Simulation summary

[GGA-PBE] NaScS2 [R-3m]: net magnetic moment per f.u. = 0.00 μ_B
[GGA-PBE] ZnBaOS [Cmcm]: net magnetic moment per f.u. = 0.00 μ_B
[r2SCAN meta-GGA] Bi2LaLiCs2 [Ibam]: net magnetic moment per f.u. = 0.00 μ_B
[HSE06 hybrid DFT] CeBr3 [P63/m]: net magnetic moment per f.u. = 1.0 μ_B
[r²SCAN+rVV10] CoRhReSi [F-43m] (remark: another spin order may be lower): net magnetic moment per f.u. = 4.56 μ_B
[r2SCAN meta-GGA] Mg8HfPd40Sb7 [I4/mmm]: net magnetic moment per f.u. = 0.00 μ_B
[r²SCANh] OsIn31P32 [P-43m]: net magnetic moment per f.u. = 0.00 μ_B
[GGA-PBEsol] Pb4FeMn [I422] (remark: another spin order may be lower): net magnetic moment per f.u. = 5.44 μ_B